We ran r²SCAN on Ga1 Pt2 Sn1 in Pnma and found that its ε2 at 0.5 eV excluding the intraband (Drude) term is 70, its ε2 at 0.75 eV excluding the intraband (Drude) term is 36, its ε2 at 1 eV excluding the intraband (Drude) term is 23, its ε2 at 1.25 eV excluding the intraband (Drude) term is 21, its ε2 at 1.5 eV excluding the intraband (Drude) term is 17 and its ε2 at 2 eV excluding the intraband (Drude) term is 13.
When Cd on a Ga2AsSb(001) substrate is calculated with r2SCAN with HSE06 band edges (remark: this method failed a lab check: a barrier's change between two contacts on one III–V crystal; this method failed a lab check: a barrier's change between two nitrides or other such compounds on Si or Ge), the n-SBH is 0.37 eV and the p-SBH is 0.04 eV.